First-principles data

Task: estimate the DFT (PBEsol) result for HgZn₂Te₃ (I4̄m2, #119).
Answer: volume 29.9 Å³/atom

Q: What does GAM give for CuAgZnGeS4 (I-4)?
A: The elastic constant C13 is 42.03 GPa, the elastic constant C33 is 75.02 GPa, the elastic constant C44 is 32.49 GPa, the Poisson's ratio (Hill average) is 0.296, the longitudinal speed of sound in a polycrystal is 4.542 km/s and the transverse speed of sound in a polycrystal is 2.443 km/s.